monoclinic C₁₂H₁₆Br₂CuN₄O₄ (#14)
functional: r2SCAN+rVV10
shortest H–O distance: 0.97 Å
shortest N–H distance: 1.02 Å
shortest H–C distance: 1.08 Å
shortest C–O distance: 1.26 Å
shortest N–C distance: 1.32 Å
shortest N–Cu distance: 1.95 Å

tetragonal CuIn₃P₂Te₂ (#115), substitutional Mg impurity at the In site (Mg_In), site 1d at 0 0 0.5, in the growth that favours it most
functional: r2SCAN+rVV10 with HSE06 band edges
energy of defect formation with the Fermi level at the gap centre: 0.56 eV

trigonal Ac₃Cu₂MnO₉ (#164)
functional: r2SCAN+U
energy above the convex hull: 0.0 meV/atom
density ρ: 9.21 g/cc
formation energy per atom including spin-orbit coupling: -2.602 eV atom⁻¹

monoclinic CsCaCuH₄ (#11)
functional: r2SCAN meta-GGA
bulk elastic modulus: 24 GPa

cubic Ba₂FeRuO₆ (#225)
functional: r2SCAN+SOC
O orbital moment for magnetization along [1 1 1̄]: 0.003 μ_B
O orbital moment for magnetization along [1 1̄ 0]: 0.003 μ_B

tetragonal ZnGa₂Sn₂ (#127)
functional: r2SCAN meta-GGA
per-atom electron population of the occupied Zn(3d) states: 9.9
centre of gravity of the occupied Zn 3d states with respect to the Fermi energy: -7.60 eV
per-atom electron population of the occupied Ga(4s) states: 1.3
centre of gravity of the occupied Ga 4s states with respect to the Fermi energy: -6.17 eV
per-atom electron population of the occupied Ga(4p) states: 2.2
centre of gravity of the occupied Ga 4p states with respect to the Fermi energy: -3.46 eV

monoclinic GaAl₂N₃ (#8)
functional: r2SCAN shifted to the HSE06 gap
E_onset (direct absorption, α = 1/μm): 4.72 eV
calculated absorption threshold measured from the band-gap energy: 0.03 eV
E_onset (direct absorption, α = 10/μm): 5.51 eV
direct absorption coefficient at 589 nm: 0.00 per μm
photovoltaic efficiency limit of a 0.5 μm film from direct optical transitions: 0.0 %

tetragonal TaMoFe (#129)
functional: r2SCAN meta-GGA
per-atom electron population of the occupied Ta(5d) states: 4.0
centre of gravity of the occupied Ta 5d states with respect to the Fermi energy: -2.52 eV
per-atom electron population of the occupied Mo(4d) states: 5.2
centre of gravity of the occupied Mo 4d states with respect to the Fermi energy: -2.54 eV
per-atom electron population of the occupied Fe(3d) states: 6.7
centre of gravity of the occupied Fe 3d states with respect to the Fermi energy: -2.35 eV

BaCaGe (P4/nmm)
functional: r2SCAN meta-GGA
VB1–VB2 splitting: 0.00 eV

ZrTi3P2Se4 (Pm)
functional: r2SCAN+D3(BJ)
E_f: -1.36 eV atom⁻¹

monoclinic NiPt₂ (#6)
functional: r2SCAN meta-GGA
E_f: -0.07 eV atom⁻¹

trigonal LiScS₂ (#164)
functional: HSE06 hybrid DFT
calculated VBM–CBM gap: 2.40 eV

La3Mg3Ni2 (C2/m)
functional: r2SCAN meta-GGA
E_f: -0.19 eV atom⁻¹

hexagonal VMo₂CrN₄ (#187), (112̄0) face, 4.1 Å film
functional: PBEsol+DMFT
largest long-lived d-shell local moment in the paramagnetic state: 0.723 μ_B
maximum equal-time d-shell moment: 2.059 μ_B
quasiparticle mass enhancement 1/Z: 1.424

rhombohedral YZrPSe (#160)
functional: r2SCAN meta-GGA
free-carrier plasma energy without interband screening: 2.15 eV
smallest principal Drude plasma energy ħω_p: 1.37 eV
lowest plasmon energy: 17.77 eV
α_s (opaque sample): 52 %
fraction of daylight transmitted by a 10-nm-thick film: 50 %
energy width ΔE of the hyperbolic window: 0.00 eV

ScTiCu4Al2 (P4/mmm)
functional: DFT (PBEsol)
lowest ω_opt(Γ) (< 0 if imaginary): 67.05 cm⁻¹
basal-plane ρ_e-ph at 300 K: 13.61 μΩ cm
c-axis electron-phonon resistivity at 300 K: 13.87 μΩ cm
e-ph coupling constant: 0.199
mean free path of electrons at 300 K: 12.37 nm